With r2SCAN+D4, we obtain for molybdenum trioxide (MoO₃) in I4mm, no. 107 a magnetic moment per formula unit of 0.00 μB.
With hybrid DFT (HSE06), we obtain for BiCu₃Se₄ in I4̄2m, no. 121 a magnetic moment per formula unit of 0.00 μB.
With DFT (r2SCAN), we obtain for V₆NiSi in Pm3̄, no. 200 a magnetic moment per formula unit of 2.8 μB.
Calculations on CsAc2CuTeS3 in Cmcm with DFT (r2SCAN) yield a magnetic moment per formula unit of 0.00 μB.
With rev-vdW-DF2, we obtain for Nb₉Pd in R3̄m, no. 166 a magnetic moment per formula unit of 0.00 μB.
With r2SCAN+rVV10, we obtain for bromine monofluoride (BrF) in P2₁, no. 4 a magnetic moment per formula unit of 0.00 μB.
With DFT (r2SCAN), we obtain for beta-yttrium disilicate a magnetic moment per formula unit of 0.00 μB.
With DFT (r2SCAN), we obtain for WFe in P6₃/mmc, no. 194 a magnetic moment per formula unit of 0.00 μB.
Calculations on In₂₈Ga₃AsO₄₈ in P1̄, no. 2 with DFT (r2SCAN) yield a magnetic moment per formula unit of 0.00 μB.
With DFT (LDA), we obtain for UAsSe in P4/nmm, no. 129 a magnetic moment per formula unit of 2.14 μB.
Calculations on Cs₃RbSrCl₆ in R3̄c, no. 167 with r2SCAN+rVV10 yield a magnetic moment per formula unit of 0.00 μB.
Calculations on SnSi₂₀As₂₄ in C2/m, no. 12 with r2SCAN+rVV10 yield a magnetic moment per formula unit of 0.00 μB.
With r2SCAN+U, we obtain for Cu₆CoO₈ in Fm3̄m, no. 225 a magnetic moment per formula unit of 0.00 μB.
Calculations on zinc-blende mercuric oxide with optB86b-vdW yield a magnetic moment per formula unit of 0.00 μB.
Calculations on BaB2Se6 in Cmce with DFT (r2SCAN) yield a magnetic moment per formula unit of 0.00 μB.
Calculations on NiZnAl₄ in I4₁/amd, no. 141 with DFT (r2SCAN) yield a magnetic moment per formula unit of 0.00 μB.
Calculations on FeRhPtAl in Pmmm, no. 47 with DFT-PBE (remark: another spin order may be lower) yield a magnetic moment per formula unit of 3.76 μB.
Calculations on Fe₂Mn₃V₄O₁₈ in P1̄, no. 2 with DFT (r2SCAN) (remark: another spin order may be lower) yield a magnetic moment per formula unit of 1.00 μB.
With r2SCAN+rVV10, we obtain for Mn₃Si₂Se₆ in P3̄1c, no. 163 a magnetic moment per formula unit of 5.00 μB.
Calculations on NiVO₃ in R3̄, no. 148 with GAM (remark: doubtful; other calculations of this phase find no net moment) yield a magnetic moment per formula unit of 1.0 μB.
Calculations on Cs3Fe2Cl7F2 in C2 with r2SCAN+U+rVV10 yield a magnetic moment per formula unit of 0.00 μB.
Calculations on Li2Pt6Ru3IrO12 in P312 with DFT (r2SCAN) yield a magnetic moment per formula unit of 1.19 μB.
Calculations on Bi2MnNiO6 in P21/c with PBE+U yield a magnetic moment per formula unit of 5.0 μB.
Calculations on Co₂NiPd in P2₁/m, no. 11 with DFT (r2SCAN) (remark: another spin order may be lower) yield a magnetic moment per formula unit of 4.83 μB.